First-principles data

Within PBEsol, B₂FeNi₃ (Fmm2, No. 42) (remark: not the ground state) is found to have a conventional cell volume of 204.9 Å³, a number of formula units Z of 4 and a volume per atom of 8.539 Å³. Within r2SCAN, CuCNS (P63mc) is found to have a conventional cell volume (8 atoms) of 135.5 Å³.